Calculated properties

Within DFT-PBEsol, BaSn₂ intermetallic (space group Pnma) is found to have a conventional cell volume of 820.0 Å³ and a number of formula units Z of 8. Within r²SCAN+rVV10, ScTe₂ (scandium telluride) (space group Pnma) is found to have a unit cell volume of 747.8 Å³, a number of atoms in the cell of 24 and a volume per atom of 31.16 Å³. PdO₂F (space group C222₁) was studied in DFT-r2SCAN, where its unit cell volume (16 atoms) equals 183.9 Å³. Within PET-MAD-S 1.6+D3(BJ) (machine-learned potential), BeZnCuGaS₄ (space group I4̄) is found to have a unit cell volume (Z = 2) of 278.0 Å³. MoGe₂ (molybdenum germanide) (space group P6₂22) was studied in rSCAN, where its unit-cell volume equals 135.4 Å³ and its number of atoms in the cell equals 9. Within GFN1-xTB (tight binding), Ga₂PAs (space group P3m1) is found to have a volume of the conventional unit cell of 185.8 Å³ and a number of formula units Z of 2. Within DFT-HSE06, Mg3NiO4 (space group Pm-3m) is found to have a volume of the conventional unit cell (Z = 1) of 73.52 Å³. TiTe (titanium telluride) (space group P6̄m2) was studied in MACE-MPA-0 (machine-learned potential), where its unit-cell volume (2 atoms) equals 42.10 Å³ and its volume per atom equals 21.05 Å³. ZrNi₅As (zirconium nickel arsenide) (space group P4/mmm) was studied in SevenNet-0 (machine-learned potential), where its unit cell volume equals 93.40 Å³ and its number of atoms in the cell equals 7. Within PET-MAD-S 1.6+D3(BJ) (machine-learned potential), zircon LuVO₄ is found to have a volume of the conventional unit cell of 303.2 Å³ and a number of formula units Z of 4. Within DFT-PBEsol, Ra₂SrPtO₆ (radium strontium platinum oxide) (space group Fm3̄m) is found to have a volume of the conventional unit cell of 632.7 Å³, a number of formula units Z of 4 and a volume per atom of 15.82 Å³. Within PET-OMat-S (machine-learned potential), GdOs₂Si₂ (gadolinium osmium silicide) (space group I4/mmm) is found to have a cell volume V of 171.0 Å³ and a number of atoms in the cell of 10. Within DFT-r2SCAN, La2YAu (space group Imm2) is found to have a unit-cell volume of 249.5 Å³, a number of formula units Z of 2 and a volume per atom of 31.19 Å³. cubic double perovskite Ba₂LuOsO₆ was studied in DFT-r2SCAN, where its unit cell volume equals 572.0 Å³, its number of formula units Z equals 4 and its volume per atom equals 14.30 Å³. Within DFT-PBEsol, ZnMgFeH₆ (zinc magnesium iron hydride) (space group F4̄3m) is found to have a unit cell volume (Z = 4) of 243.3 Å³. Within MACE-MPA-0 (machine-learned potential), Al5PBi2Sb2 (space group R3m) is found to have a cell volume (hexagonal axes) of 870.2 Å³ and a number of atoms in the cell of 30. HgN₄H₈Cl₂ (space group C2/m) was studied in DFT-r2SCAN, where its volume of the conventional unit cell equals 312.8 Å³ and its number of formula units Z equals 2. Within DFT-PBEsol, BaS (barium sulfide) (space group P6₃/mmc) is found to have a cell volume V (Z = 2) of 124.5 Å³. In₂GaBSb₃P (space group Pmm2) was studied in PET-OMAD-S (machine-learned potential), where its cell volume V (Z = 1) equals 208.1 Å³. SrPd₄SnP₂ (strontium palladium tin phosphide) (space group P4/mmm) was studied in DFT-r2SCAN, where its volume of the conventional unit cell (Z = 1) equals 146.1 Å³. Within DFT-PBEsol, SiC (space group P-6m2) is found to have a cell volume V of 17.94 Å³ and a number of atoms in the cell of 2. InGa2P2Sb (space group Imm2) was studied in PET-OMat-S (machine-learned potential), where its volume of the unit cell equals 304.4 Å³, its number of formula units Z equals 2 and its volume per atom equals 25.37 Å³. Sc₂Fe₂CoAl intermetallic (space group C2/m) was studied in DFT-PBEsol, where its unit cell volume (Z = 2) equals 169.8 Å³. Within DFT-r2SCAN, NbWCo₉Cu intermetallic (space group R3m) is found to have a unit cell volume (hexagonal axes, 36 atoms) of 414.5 Å³. La₂Co₃AuSi₄ (lanthanum cobalt gold silicide) (space group P4̄m2) was studied in SevenNet-0 (machine-learned potential), where its conventional cell volume equals 169.4 Å³ and its number of atoms in the cell equals 10. Zr₂RuN₃ (zirconium ruthenium nitride) (space group P3̄m1) was studied in DFT (LDA), where its cell volume equals 64.24 Å³ and its number of atoms in the cell equals 6. AlB2-type MnB2 (space group P6/mmm) was studied in PBE+D3, where its volume of the conventional unit cell (3 atoms) equals 22.32 Å³. Within PET-OMAD-S (machine-learned potential), Hf2TaNbC4 (space group P4/mmm) is found to have a unit cell volume of 92.28 Å³, a number of formula units Z of 1 and a volume per atom of 11.54 Å³. Within r²SCAN+D3(BJ), Hf₂Te₃Se (space group Cm) is found to have a unit cell volume of 355.5 Å³ and a number of formula units Z of 2. Al₇P₂As₃Sb₂ (space group Cm) was studied in DFT-PBEsol, where its cell volume V (28 atoms) equals 667.1 Å³. Within r²SCAN+D3(BJ), BaSrGa₄ intermetallic (space group F4̄3m) is found to have a conventional cell volume of 561.8 Å³ and a number of formula units Z of 4. Within MACE-MPA-0 (machine-learned potential), Sr₂TiSnO₆ (strontium titanium tin oxide) (space group P4/mmm) is found to have a unit cell volume (Z = 1) of 130.1 Å³.